First-principles data

Formula  Symmetry  Method  b-axis hole effective mass [m0]  m* of holes at 8° from the c-axis [m0]  Hole effective mass m_h* at 8° from the (100) normal [m0]
Cs2NaBP2  C2/m  r²SCAN+rVV10  2.3  2.5  8.3